Simulation summary

Q: What does r²SCAN give for amorphous Zr$_{67}$Cu$_{28}$Al$_5$ (remark: a learned potential made the glass)?
A: The mass density is 6.80 g/cm^3.

Task: estimate the r2SCAN+rVV10 result for amorphous 45.1TiO$_2$-22La$_2$O$_3$-32.9HfO$_2$ (mol%) (remark: a learned potential made the glass).
Answer: mass density 6.31 g/cm^3